r2SCAN+D3 gives NiSO$_4$ (Cmcm) (remark: in its own antiferromagnetic order) a net magnetic moment μ of 0.00 μB/atom.
r2SCAN with HSE06 band edges predicts that an Al atom occupying a Zn lattice site in ordered Mg$_{0.5}$Cd$_{0.25}$Zn$_{0.25}$O (I$\bar{4}$2m) (defect formation energy minimized over growth conditions) (remark: further charges may be stable) has a ΔH$_f$ (E$_F$ = E$_{VBM}$ + E$_g$/2) of -0.95 eV.
PBEsol predicts that CsY$_5$S$_8$ (C2/m) ((001) biaxial strain, ε = -3.6%) has a theoretical E$_g$ (direct) of 1.894 eV.
r2SCAN predicts that LiPbInO4 (Imma) has an E above hull of 11 meV/atom, a cohesive energy of 4.13 eV atom⁻¹, a mass per unit volume of 6.88 g/cm3 and a spin-orbit-corrected formation energy per atom of -1.500 eV atom⁻¹.
HSE06 + SOC gives BiAsSe3 (P21/m) an undoped Seebeck coefficient along the best-conducting direction at 600 K of -276 μV/K, an undoped Seebeck coefficient along the best-conducting direction at 900 K of -139 μV/K, an intrinsic S at T = 600 K along the principal axis with the second-largest σ of 61 μV/K, an intrinsic S at T = 900 K along the principal axis with the second-largest σ of 30 μV/K and an intrinsic S at T = 600 K along the principal axis with the smallest σ of -40 μV/K.
r2SCAN gives La$_5$Ti$_2$O$_{12}$(11$\bar{2}$) surface (C2/m) (top layer TiO$_4$, then O and 5 La) a work function of 5.28 eV.
r2SCAN gives InLaPt$_2$Al$_2$ (P$\bar{3}$m1) a minimum optical phonon frequency ω$_{min}$ at the Γ point (imaginary modes negative) of 61.87 cm^-1.
r2SCAN+rVV10 with HSE06 band edges predicts that the ML WS$_2$/AuIn$_2$(111) interface (remark: this method failed a lab check: a barrier's change between two contacts, against spectra) has an n-SBH of 0.548 eV and a p-SBH of 1.519 eV.
r2SCAN gives iridium-193 Mössbauer spectra of CaIrGaSn (Cmc2$_1$) an isomer shift (IS) at the Ir site relative to Ir metal of 0.30 mm/s.
HSE06 + SOC predicts that electron carriers in La$_2$Si$_2$O$_7$ (P2$_1$/c) has a peak thermoelectric power factor per relaxation time at room temperature of 3.7 ×10¹⁰ W/(m K² s), a peak thermoelectric power factor per relaxation time at 600 K of 9.2 ×10¹⁰ W/(m K² s) and a peak thermoelectric power factor per relaxation time at 900 K of 15 ×10¹⁰ W/(m K² s).
r2SCAN gives Tl2AgPu3O12 (C2/m) an absolute value of the spin moment μ$_S$ at the Pu site (SOC included) of 0.95 μ_B and a net spin magnetic moment including spin–orbit interaction of 0.94 μB per formula unit.
r2SCAN+U predicts that MnCmTeO$_6$ (C2/c) has a hole mass m$_h$ at 15 degrees from [10$\bar{1}$] of 4.0 m_e, a hole effective mass along [010] of 7.9 m_e and a hole mass m$_h$ at 20 degrees from [101] of 18 m_e.
r2SCAN predicts that GaNbO4 (C2/m) (at 300 K) has a cubic-to-harmonic force ratio in percent at classical thermal displacements of 13, a four-phonon percentage of the total scattering rate of heat-carrying phonons of 5 and a wave-like tunneling share of κ$_L$ in percent of 6.
HSE06 gives Y$_5$SbTe$_5$ (C2/m) a theoretical fundamental gap including spin–orbit effects of 0.00 eV.
r2SCAN+U gives Sr$_3$Ti$_5$O$_{12}$ (C2/c) a ΔH$_f$ of -3.35 eV atom⁻¹.
HSE06 gives NaZn$_2$InS$_4$ (Cm) a theoretical VBM–CBM gap of 2.50 eV.